{"formula": "BaPt2Sn2", "sg": "P21/m", "xc": "r²SCAN", "principal component of the electric field gradient at the barium site [×10²¹ V/m²]": 3.02, "EFG asymmetry parameter η at the Ba site": 0.58, "magnitude of e²qQ/h at the Ba site [MHz]": 17.3, "highest pure quadrupole resonance frequency of barium [MHz]": 9.10}
{"formula": "orthorhombic YCu2Al5", "sg": "Immm", "xc": "r²SCAN", "N(E_F) [per eV per atom]": 0.27}
{"formula": "rhombohedral In2AlGaSe6", "sg": "R3m", "case": "-0.75% strain applied along the [11-20] axis", "xc": "r2SCAN+D3(BJ)", "calculated E_g [eV]": 0.98}
{"formula": "tetragonal Sc2S", "sg": "P4/nmm", "case": "+1.5% (100) biaxial strain, out-of-plane dimension fixed", "xc": "r²SCAN", "average distance from each atom to its closest neighbor [angstrom]": 2.561, "shortest Sc–neighbor distance in the first coordination shell [angstrom]": 2.553, "longest Sc–X distance (X = first-shell neighbor) [angstrom]": 2.613}